With r2SCAN meta-GGA, we obtain for Y3MgAl2 (space group P-3m1) a heat of formation of -0.4 eV atom⁻¹.
With vdW-DF-cx, we obtain for TaAuZn2 (space group #225) a DOS near E_F (about ±0.2 eV) of 0.650 states/eV per atom and a Fermi velocity averaged over the Fermi surface of 3.275 10⁵ m/s.
Calculations on the (10-10) surface of LaPO4 (space group P6222) (ending in 2 O over LaP, from the bulk band edges) with r2SCAN meta-GGA yield a surface EA of 2.0 eV.
Calculations on BiS (space group P-3m1) with r2SCAN+rVV10 yield a first-neighbor distance r(Bi–S) of 2.73 angstrom and a nearest-neighbour Bi–Bi distance of 2.99 angstrom.
With r2SCAN meta-GGA, we obtain for yttrium dialuminide (YAl2) (space group #194) an average atomic basin volume of yttrium from Bader analysis of 17.1 Å^3 and an average atomic basin volume of aluminum from Bader analysis of 21.7 Å^3.
Calculations on Sc3NiSi3 (space group #62) with r2SCAN meta-GGA yield an average partial charge on scandium by Bader partitioning of 1.49 e, an average partial charge on nickel by Bader partitioning of -0.78 e and an average partial charge on silicon by Bader partitioning of -1.23 e.
Calculations on Ba2MgAg3Sb4 (space group #115) with r2SCAN+rVV10 yield an ε_2 at 3 eV excluding the intraband (Drude) term of 16 and an ε_2 at 5 eV excluding the intraband (Drude) term of 7.5.
With r2SCAN+rVV10, we obtain for Ba2AgN (space group Cmcm) an ω_p of 0.95 eV, a r.m.s. Fermi speed of 4.14 ×10⁵ m/s, a product of resistivity and mean free path of 241 ×10⁻¹⁶ Ω m², a minimum plasma frequency of 0.64 eV, an ω_p,max of 1.25 eV and a resistivity–mean free path product along the best axis of 157 ×10⁻¹⁶ Ω m².
Calculations on Ti2VNi9 (space group #123) with r2SCAN meta-GGA yield an ε_2 at 3 eV excluding the intraband (Drude) term of 22 and an ε_2 at 5 eV excluding the intraband (Drude) term of 7.6.
With r2SCAN meta-GGA, we obtain for magnesite (magnesium carbonate) (space group #167) (ε_[1-100] = -4.5%, uniaxial) a lowest zone-center optical phonon frequency (negative if imaginary) of 210.4 cm^-1, a direction-averaged lattice contribution to the thermal conductivity at 300 K of 18.53 W m⁻¹ K⁻¹ and a Tr(κ_L)/3 at 300 K with zero isotopic mass variance of 18.92 W m⁻¹ K⁻¹. When unstrained MgCO3 (magnesite, R-3c) is measured, the thermal conductivity is 5.83 W/(m K) (polycrystal, 298 K).
Calculations on lithium iodide (LiI) (space group #225) with r2SCAN+rVV10 yield a conduction-band effective mass of 0.57 mₑ.
Calculations on BaAlGeH (space group P3m1) with r2SCAN meta-GGA (remark: signs depend on the cell's orientation) yield a d15 of 3.0 pC/N, a d22 of 1.1 pC/N, a d31 of -1.4 pC/N and a d33 of -3.0 pC/N.